monoclinic platinum germanide Pt$_{3}$Ge (space group C2/m)
functional: r2SCAN meta-GGA
interband ε2 (3 eV): 18
interband ε2 (5 eV): 8.5

triclinic C$_{20}$H$_{20}$Cl$_{2}$N$_{4}$PtS$_{4}$ (space group P$\bar{1}$)
functional: r2SCAN+rVV10
energy above hull: 198 meV/atom
cohesive energy: 4.83 eV/atom
density: 1.99 g/cm³
formation energy with spin-orbit coupling: -0.101 eV/atom

monoclinic La$_{6}$PTe$_{5}$ (space group C2/m)
functional: r2SCAN+rVV10
band centre from the Fermi level (filled shells, Te 5s): -12.09 eV
electrons per atom (filled shells, Te 5p): 4.4
band centre from the Fermi level (filled shells, Te 5p): -3.83 eV

Cr$_{3}$Ga in contact with 3C-SiC (100)
functional: r2SCAN meta-GGA
interface energy: 2.48 J/m²